DFT results

DFT-r2SCAN predicts that Mg5Ga (No. 187) has a mean Bader charge on gallium atoms of -1.86 e.
r²SCAN+rVV10 predicts that CsTiSe3 (No. 2) has a mean Bader charge on cesium atoms of 0.80 e, a mean Bader charge on titanium atoms of 1.70 e and a mean Bader charge on selenium atoms of -0.83 e.
DFT-r2SCAN predicts that Sr2Ni3Ge5 (No. 72) has a mean Bader charge on strontium atoms of 1.34 e, a mean Bader charge on nickel atoms of -0.37 e and a mean Bader charge on germanium atoms of -0.32 e.
DFT-r2SCAN gives Fr2B12H12 (Fm-3) a mean Bader charge on francium atoms of 0.90 e, a mean Bader charge on boron atoms of 0.50 e and a mean Bader charge on hydrogen atoms of -0.65 e.
DFT-r2SCAN gives V4Ru5Ge (No. 123) a mean Bader charge on vanadium atoms of 1.13 e, a mean Bader charge on ruthenium atoms of -0.96 e and a mean Bader charge on germanium atoms of 0.30 e.
DFT-r2SCAN gives Ti3Ga2N (No. 213) a mean Bader charge on titanium atoms of 1.22 e, a mean Bader charge on gallium atoms of -0.90 e and a mean Bader charge on nitrogen atoms of -1.87 e.
DFT-r2SCAN gives Ti4IrIn (No. 12) a mean Bader charge on titanium atoms of 0.76 e, a mean Bader charge on iridium atoms of -2.10 e and a mean Bader charge on indium atoms of -0.93 e.
DFT-r2SCAN predicts that ZnSeO3 (No. 14) has a mean Bader charge on zinc atoms of 1.41 e, a mean Bader charge on selenium atoms of 2.06 e and a mean Bader charge on oxygen atoms of -1.16 e.
DFT-r2SCAN predicts that Sr3In3Sn2 (No. 63) has a mean Bader charge on strontium atoms of 1.32 e, a mean Bader charge on indium atoms of -0.66 e and a mean Bader charge on tin atoms of -0.99 e.
DFT-r2SCAN predicts that ZnGaON (No. 26) has a mean Bader charge on zinc atoms of 1.18 e, a mean Bader charge on gallium atoms of 1.74 e, a mean Bader charge on oxygen atoms of -1.32 e and a mean Bader charge on nitrogen atoms of -1.60 e.
r²SCAN+rVV10 gives Na4LaY3Te8 (No. 166) a mean Bader charge on sodium atoms of 0.86 e, a mean Bader charge on lanthanum atoms of 1.74 e, a mean Bader charge on yttrium atoms of 1.88 e and a mean Bader charge on tellurium atoms of -1.35 e.
r²SCAN+U+rVV10 gives NiCl2·4H2O (No. 14) a mean Bader charge on nickel atoms of 1.36 e, a mean Bader charge on oxygen atoms of -1.24 e, a mean Bader charge on hydrogen atoms of 0.63 e and a mean Bader charge on chlorine atoms of -0.71 e.
DFT-r2SCAN gives V6IrGe (Pm-3) a mean Bader charge on vanadium atoms of 0.64 e, a mean Bader charge on iridium atoms of -2.45 e and a mean Bader charge on germanium atoms of -1.39 e.
DFT-r2SCAN predicts that CeTl2Sn (No. 123) has a mean Bader charge on cerium atoms of 1.34 e, a mean Bader charge on thallium atoms of -0.38 e and a mean Bader charge on tin atoms of -0.57 e.
DFT-r2SCAN predicts that Au13Ga2 (No. 2) has a mean Bader charge on gold atoms of -0.12 e and a mean Bader charge on gallium atoms of 0.81 e.
DFT-r2SCAN gives TlBiP2S6 (No. 4) a mean Bader charge on thallium atoms of 0.70 e, a mean Bader charge on bismuth atoms of 1.43 e, a mean Bader charge on phosphorus atoms of 1.36 e and a mean Bader charge on sulfur atoms of -0.81 e.
r²SCAN+rVV10 predicts that Au2NpBr6 (No. 15) has a mean Bader charge on gold atoms of 0.22 e, a mean Bader charge on neptunium atoms of 2.11 e and a mean Bader charge on bromine atoms of -0.43 e.
DFT-r2SCAN gives Sc2MnPd5 (No. 55) a mean Bader charge on scandium atoms of 1.64 e, a mean Bader charge on manganese atoms of 0.72 e and a mean Bader charge on palladium atoms of -0.80 e.
DFT-r2SCAN predicts that Ag2CuSn (No. 216) has a mean Bader charge on silver atoms of -0.10 e, a mean Bader charge on copper atoms of 0.01 e and a mean Bader charge on tin atoms of 0.19 e.
DFT-r2SCAN gives Ca2AgGa12 (No. 125) a mean Bader charge on calcium atoms of 1.39 e, a mean Bader charge on silver atoms of -0.65 e and a mean Bader charge on gallium atoms of -0.18 e.
r²SCAN+rVV10 gives Ba2InSbS5 (No. 36) a mean Bader charge on barium atoms of 1.50 e, a mean Bader charge on indium atoms of 1.30 e, a mean Bader charge on antimony atoms of 1.25 e and a mean Bader charge on sulfur atoms of -1.11 e.
DFT-r2SCAN predicts that Ta3Nb2B6 (No. 65) has a mean Bader charge on tantalum atoms of 1.29 e, a mean Bader charge on niobium atoms of 1.08 e and a mean Bader charge on boron atoms of -1.00 e.
r²SCAN+rVV10 predicts that SrLaGaS4 (P21/m) has a mean Bader charge on strontium atoms of 1.58 e, a mean Bader charge on lanthanum atoms of 1.94 e, a mean Bader charge on gallium atoms of 1.26 e and a mean Bader charge on sulfur atoms of -1.20 e.
DFT-r2SCAN gives Ba2WN3 (P-1) a mean Bader charge on barium atoms of 1.43 e, a mean Bader charge on tungsten atoms of 1.94 e and a mean Bader charge on nitrogen atoms of -1.60 e.